Computed values

compound; space group; functional; cell volume V [Å³]; number of atoms in the cell; volume per atom [Å³]
Be3ZnTe2S2; Cmm2; HSE06; 312.7; 16; 19.54